{"compound": "YMgGaS4", "space_group": "Imma", "system": "T/K = 600", "method": "DFT-r2SCAN", "median heat-carrier MFP [nm]": 35, "median speed of heat-carrying phonons [km s⁻¹]": 3.0, "τ_median of heat-conducting phonons [ps]": 11}
{"compound": "AuAlSe2", "space_group": "C2/m", "method": "rMS-RPBEl", "average volume per atom [A^3/atom]": 23}
{"compound": "Dy2Ti2O7", "space_group": "Fd-3m", "method": "DFT-r2SCAN", "formation energy from the elements [eV per atom]": -3.7}
{"compound": "C8H14N4S", "space_group": "P-1", "method": "r2SCAN+rVV10 shifted to the HSE06 gap", "index of refraction at 589 nm along a principal axis tilted 27° from b": 1.61, "refractive index at 589 nm at 41° to the c axis": 1.79, "refractive index at 589 nm at 50° to the c axis": 1.87}
{"compound": "Zr2Nb2C3(001) slab", "space_group": "C2/m", "system": "10.7 Å slab", "method": "MS-PBEl", "remark": "doubtful: it includes the strain energy of another functional's geometry", "specific surface energy [J/m²]": 2.2}
{"compound": "Hg3Br5F", "space_group": "P-1", "method": "r2SCAN+rVV10", "NN Hg–F separation [Å]": 2.07, "NN Hg–Br separation [Å]": 2.44}
{"compound": "Ni8AlB2", "space_group": "C2/m", "method": "DFT-r2SCAN", "⟨q_Bader⟩(Ni) [e]": -0.18, "⟨q_Bader⟩(Al) [e]": 1.94, "⟨q_Bader⟩(B) [e]": -0.25}
{"compound": "K3Co(CN)6", "space_group": "P2_1/c", "method": "DFT-r2SCAN", "V_zz at the Co nucleus [×10²¹ V/m²]": -0.66, "η_Q(Co)": 0.70, "Co quadrupolar coupling magnitude [MHz]": 6.69, "max. NQR freq. (Co) [MHz]": 1.36}
{"compound": "MgSnAsP", "space_group": "I2_12_12_1", "system": "magnesium-site lithium", "method": "DD-RSH-CAM", "transition level ε(0/-) measured from the VBM [eV]": 0.04, "transition level ε(0/-) measured down from the CBM [eV]": 1.82}
{"compound": "EuBr3·6H2O", "space_group": "P2/c", "method": "r2SCAN+rVV10", "formation energy from the elements [eV per atom]": -1.2}
{"compound": "Fm-3m Cu(100) on Cmcm La3TaO7(100)", "method": "r2SCAN+rVV10", "shortest interatomic distance across the interface [Å]": 1.90, "dipole potential step across the interface [eV]": 2.69}
{"compound": "MgAg2PbS4", "space_group": "P-42m", "method": "AM05", "average volume per atom [A^3/atom]": 25}
{"compound": "Sr2CaPd7Pt2", "space_group": "R-3m", "method": "DFT-r2SCAN", "average QTAIM atomic volume of Sr [Å^3]": 17.5, "average QTAIM atomic volume of Ca [Å^3]": 13.8, "average QTAIM atomic volume of Pd [Å^3]": 19.8, "average QTAIM atomic volume of Pt [Å^3]": 20.8}
{"compound": "MoSi2-type Hf2Cu", "method": "r2SCAN+rVV10", "density [g/cm3]": 12.71, "energy above the convex hull of competing phases [meV/atom]": -41, "cohesion energy [eV per atom]": 5.99, "density of states at the Fermi level [per eV per atom]": 0.47}
{"compound": "ZrNiRhCu", "space_group": "Pmmm", "method": "DFT-r2SCAN", "Ni quadrupolar coupling magnitude [MHz]": 14.2, "max. NQR freq. (Ni) [MHz]": 8.03, "V_zz at the Rh nucleus [×10²¹ V/m²]": -11.3, "η_Q(Rh)": 0.06, "V_zz at the Cu nucleus [×10²¹ V/m²]": 2.70, "η_Q(Cu)": 0.76}
{"compound": "Li8BaAg4", "space_group": "I4/mmm", "method": "DFT-r2SCAN", "σ_abs/V for a small spherical nanoparticle in water at λ = 400–700 nm [μm²/μm³]": 49, "σ_abs/V for a small spherical nanoparticle in water at λ = 700–1350 nm [μm²/μm³]": 2.7}
{"compound": "Y2RuPdGa4", "space_group": "Amm2", "system": "99Ru nuclear gamma resonance (NGR) spectrum", "method": "DFT-r2SCAN", "Ru Mössbauer isomer shift with respect to ruthenium metal [mm/s]": -0.33, "signed quadrupole coupling constant (QCC) of Ru [mm/s]": -0.19, "V_zz at the Ru nucleus [×10²¹ V/m²]": -2.43, "η_Q(Ru)": 0.14}
{"compound": "HfPd8In2", "space_group": "C2/m", "method": "DFT-r2SCAN", "average volume per atom [A^3/atom]": 16}
{"compound": "Ca3Pt6SiB2", "space_group": "R-3m", "method": "DFT-r2SCAN", "Im ε_inter at ħω = 3 eV": 9.8, "Im ε_inter at ħω = 5 eV": 6.5}
{"compound": "Ir2Co4PtGeSi4", "space_group": "I4mm", "method": "MACE-MPA-0 (machine-learned potential)", "compression modulus [GPa]": 216}
{"compound": "Sr2RuNbO6", "space_group": "I4/m", "system": "T/K = 300", "method": "DFT-r2SCAN", "phonon thermal conductivity (κ_ph) [W/m·K]": 4.5, "k_L (no isotope scattering) [W/m·K]": 4.5, "κ_lat (grain size 100 nm) [W/m·K]": 3.9, "lattice thermal diffusivity [mm²/s]": 1.7, "constant-volume volumetric heat capacity ρc_v [MJ/(m³ K)]": 2.66, "anharmonic linewidth/frequency (heat-capacity-weighted, %)": 2.8}
{"compound": "FrCs2ScF6", "space_group": "I4/m", "method": "DFT-r2SCAN", "average volume per atom [A^3/atom]": 22}
{"compound": "HfRh2Sn2", "space_group": "Pmmn", "method": "r2SCAN+DMFT at 600 K with a fixed double counting", "smaller of the magnetic-ion shares of the valence and conduction band edge states in DMFT, taken as 0 when no gap exists or a wide band sets it [%]": 0.00}
{"compound": "Sc2RhSi3", "space_group": "P6_3/mmc", "method": "DFT-r2SCAN", "reflectance (λ = 450 nm) [%]": 50, "reflectance (λ = 550 nm) [%]": 53, "reflectance (λ = 633 nm) [%]": 55, "reflectance (λ = 650 nm) [%]": 55}